DFT results

GGA-PBEsol gives rock-salt yttrium monosulfide a unit cell volume of 162.6 Å³ and a number of atoms in the cell of 8.
optB88-vdW predicts that monoclinic NiS6F2 (C2/m, #12) has a unit-cell volume of 333.3 Å³ and a number of atoms in the cell of 18.
PET-OMAD-S (machine-learned potential) gives hexagonal CaPt5 (P6/mmm, #191) a unit-cell volume of 106.8 Å³ and a number of formula units Z of 1.
r2SCAN+rVV10 gives monoclinic BaGd2Cl8 (C2/m, #12) a unit cell volume of 544.9 Å³ and a number of formula units Z of 2.
r²SCAN gives hexagonal AgMg2 (P6_3/mmc, #194) a unit cell volume (12 atoms) of 244.1 Å³ and a volume per atom of 20.34 Å³.
r²SCAN predicts that Hf6Ru3Au4Sn7 (R3) has a unit-cell volume (hexagonal axes) of 1359 Å³ and a number of formula units Z of 3.
r²SCAN predicts that monoclinic Ca8Cu3Ni (Pm, #6) has a unit cell volume (12 atoms) of 362.2 Å³ and a volume per atom of 30.18 Å³.
r²SCAN gives orthorhombic YNi (Cmcm, #63) a volume of the conventional unit cell of 160.9 Å³ and a number of atoms in the cell of 8.
GGA-PBEsol predicts that tetragonal BaMg4GeSi2 (P4/mmm, #123) has a conventional cell volume of 180.2 Å³ and a number of atoms in the cell of 8.
r2SCAN+rVV10 gives ScGeSe3 (P-31m) a cell volume (Z = 2) of 249.7 Å³.
r²SCAN gives orthorhombic SrZn2O3 (Immm, #71) a volume of the conventional unit cell of 147.7 Å³ and a number of atoms in the cell of 12.
GGA-PBEsol predicts that orthorhombic lithium monosilicide (Immm, #71) has a unit cell volume (Z = 4) of 145.9 Å³ and a volume per atom of 18.24 Å³.
GGA-PBEsol gives triclinic V5Pt (P-1, #2) a unit cell volume (6 atoms) of 79.08 Å³.
r2SCAN+D3(BJ) predicts that trigonal Ca2SF2 (P-3m1, #164) has a cell volume (Z = 1) of 85.09 Å³.
r²SCAN gives rhombohedral CaLa2S3F2 (R-3m, #166) a volume of the unit cell (hexagonal axes) of 494.6 Å³, a number of formula units Z of 3 and a volume per atom of 20.61 Å³.
r²SCAN predicts that Hf5Re2 (P63/mmc) has a cell volume V of 564.2 Å³ and a number of formula units Z of 4.